Task: estimate the r2SCAN+rVV10 result for Zn2AuSbO6 (P21/c, #14).
Answer: magnetic moment 0.00 μB/formula unit

Q: What does r2SCAN give for Ba3GaGe3 (Imm2)?
A: The magnetic moment is 0.00 μB/formula unit.

Q: What does PBEsol give for ReNi2Si (Fm-3m, #225) (remark: doubtful)?
A: The magnetic moment is 0.35 μB/formula unit.

Q: What does r2SCAN give for Hf3IrAu2Al3 (P-62m, #189)?
A: The magnetic moment is 0.00 μB/formula unit.